[r2SCAN+rVV10] AgZn3ScSe5 (R3m): unit cell volume (hexagonal axes, 60 atoms) = 1346 Å³, volume per atom = 22.44 Å³
[r2SCAN+U] CuMgTiO4 (Imma): volume of the conventional unit cell = 304.4 Å³, number of formula units Z = 4